Simulation summary

orthorhombic Y2Pt3In5 [No. 36] by DFT (r2SCAN) -> DOS(EF) (with SOC) 0.48 per eV per atom